First-principles data

1. Tl₄TmNa₃ [Im3̄m]: r2SCAN meta-GGA unit cell volume 410.4 Å³, number of formula units Z 2
2. B2 LiMg [Pm-3m]: DFT-LDA unit-cell volume 37.75 Å³, number of atoms in the cell 2
3. Zn₃Hg₃S₅Te [P3m1]: GGA-PBE unit-cell volume (12 atoms) 300.0 Å³
4. CdKCl₂Br [P4/mmm]: vdW-DF-cx volume of the conventional unit cell 147.0 Å³, number of atoms in the cell 5, volume per atom 29.39 Å³
5. LiGdAg7Hg16Ga7S32 [P-42m]: r2SCAN meta-GGA conventional cell volume (Z = 1) 1537 Å³
6. Ga₂InBAs₄ [P4̄m2]: MACE-MPA-0 (machine-learned potential) unit-cell volume 180.2 Å³, number of formula units Z 1, volume per atom 22.52 Å³
7. Li₃PO₄ (trilithium phosphate) [I4̄2m]: GGA-PBEsol cell volume (Z = 2) 154.0 Å³, volume per atom 9.625 Å³
8. NiHf₃ [Cmcm]: r2SCAN meta-GGA unit cell volume 306.7 Å³, number of atoms in the cell 16
9. Ag₂Sr₂SbP [P6̄m2]: r²SCAN+rVV10 cell volume V (6 atoms) 153.5 Å³
10. CdAg₂STe [P3m1]: r2SCAN meta-GGA unit cell volume (5 atoms) 123.3 Å³
11. WON [P2₁/c]: r2SCAN meta-GGA cell volume 134.2 Å³, number of formula units Z 4, volume per atom 11.18 Å³
12. Ge₂SnN₄ [R3m]: GGA-PBEsol unit cell volume (hexagonal axes, 42 atoms) 464.9 Å³
13. Ru2Rh2Co3 [Cm]: GGA-PBEsol unit cell volume (Z = 2) 173.3 Å³
14. wurtzite-stannite copper cadmium germanium sulfide: r2SCAN meta-GGA unit cell volume (16 atoms) 316.6 Å³
15. MgIn2GeO6 [R3]: r2SCAN meta-GGA unit cell volume (hexagonal axes, 30 atoms) 330.1 Å³
16. AlCuPtAg [Pmmm]: r²SCAN+SOC volume of the conventional unit cell 57.47 Å³, number of formula units Z 1, volume per atom 14.37 Å³
17. SnIn₃Ag₃Sb [Pm]: r2SCAN meta-GGA volume of the conventional unit cell (Z = 1) 191.6 Å³, volume per atom 23.95 Å³
18. Hg₆Cs₂S₇ [P4₂nm]: HSEsol volume of the conventional unit cell (Z = 2) 844.5 Å³
19. NiRh₅ [P4/mmm]: GGA-PBEsol volume of the unit cell (Z = 1) 78.09 Å³
20. Bi₃SbSn₄O₁₄ [R3̄m]: GGA-PBE unit-cell volume (hexagonal axes, Z = 3) 925.8 Å³, volume per atom 14.03 Å³
21. defect chalcopyrite CdAl2Te4 [I-4]: PBEsol+D3(BJ) volume of the conventional unit cell (Z = 2) 419.6 Å³
22. Nb₇Li₂₄PO₃₂ [R3m]: HSE06 hybrid DFT unit-cell volume (hexagonal axes, 192 atoms) 1738 Å³
23. Al (aluminum) [P4₁32]: EAM (force field) unit cell volume 345.8 Å³, number of atoms in the cell 20
24. Hg₂CuBS₄ [I4̄]: r²SCAN+rVV10 unit cell volume (16 atoms) 303.4 Å³